We ran Eliashberg theory (on r2SCAN's linear response, with PBEsol's spin-orbit correction) on GeNbPt (space group Pnma) and found that its Sommerfeld coefficient γ in r2SCAN, with any correction for spin-orbit coupling is 7.84 mJ/(mol K²), its superconducting temperature by anisotropic Eliashberg theory in r2SCAN, with any correction for spin-orbit coupling is 6.3 K, its electron-phonon coupling λ is 1.04, its superconducting temperature by isotropic Eliashberg theory in r2SCAN, with any correction for spin-orbit coupling is 5.9 K, its spread of the superconducting gap over the Fermi surface in r2SCAN, with any correction for spin-orbit coupling is 34 % and its London penetration depth without defects in r2SCAN, with any correction for spin-orbit coupling is 118 nm.
When NV3 (space group C222_1) (spin-orbit: if heavy) is calculated with r2SCAN with the coupling to phonons, the Sommerfeld coefficient γ in r2SCAN, with any correction for spin-orbit coupling is 8.11 mJ/(mol K²).
We ran r2SCAN with the coupling to phonons on BNNb3 (space group R-3) (spin-orbit: if heavy) and found that its Sommerfeld coefficient γ in r2SCAN, with any correction for spin-orbit coupling is 9.83 mJ/(mol K²).
When In3Te2 (space group R-3m) is calculated with Eliashberg theory (on r2SCAN's linear response, with PBEsol's spin-orbit correction), the Sommerfeld coefficient γ in r2SCAN, with any correction for spin-orbit coupling is 5.54 mJ/(mol K²), the superconducting temperature by anisotropic Eliashberg theory in r2SCAN, with any correction for spin-orbit coupling is 0.7 K, the electron-phonon coupling λ is 0.504, the superconducting temperature by isotropic Eliashberg theory in r2SCAN, with any correction for spin-orbit coupling is 0.7 K, the London penetration depth without defects in r2SCAN, with any correction for spin-orbit coupling is 56 nm and the coherence length without defects in r2SCAN, with any correction for spin-orbit coupling is 1172 nm.
When CaIn3La2 (space group P-3m1) is calculated with r2SCAN with the coupling to phonons, the Sommerfeld coefficient γ in r2SCAN, with any correction for spin-orbit coupling is 14.18 mJ/(mol K²).
When P3Pt (space group Im-3) is calculated with Eliashberg theory (on r2SCAN's linear response, with PBEsol's spin-orbit correction), the Sommerfeld coefficient γ in r2SCAN, with any correction for spin-orbit coupling is 7.21 mJ/(mol K²), the superconducting temperature by anisotropic Eliashberg theory in r2SCAN, with any correction for spin-orbit coupling is 7.9 K, the electron-phonon coupling λ is 0.66, the superconducting temperature by isotropic Eliashberg theory is 6.6 K, the spread of the superconducting gap over the Fermi surface in r2SCAN, with any correction for spin-orbit coupling is 34 % and the London penetration depth without defects is 104 nm.
When Al5SiY3 (space group P-62m) (spin-orbit: if heavy) is calculated with r2SCAN with the coupling to phonons, the Sommerfeld coefficient γ in r2SCAN, with any correction for spin-orbit coupling is 10.26 mJ/(mol K²).